Computed values

Compound, Space group, System, Theory, Remark, Result
PdSiTe4, Cmc21, -, r²SCAN+rVV10, -, "electrons per atom (filled shells, Pd 4d) 9.1; band centre from the Fermi level (filled shells, Pd 4d) -4.28 eV; electrons per atom (filled shells, Si 3p) 2.5; electrons per atom (filled shells, Te 5s) 1.9; band centre from the Fermi level (filled shells, Te 5s) -11.94 eV; electrons per atom (filled shells, Te 5p) 4.1"
strontium silver phosphide (SrAgP), P63/mmc, electron self-trapping, r²SCAN, no self-trapped carrier was found, trapping energy 0.00 eV
magnesium tin oxide (MgSn2O3), Pmmn, -, r²SCAN+D3(BJ), -, theoretical widest gap near the Fermi level 1.205 eV; theoretical gap between filled and empty levels 1.205 eV
Ba-Ir-Au compound Ba3IrAu, P21/m, -, r²SCAN, -, energy above hull 47 meV/atom; cohesive energy 3.76 eV/atom; density 7.21 g/cm³; formation energy with spin-orbit coupling -0.427 eV/atom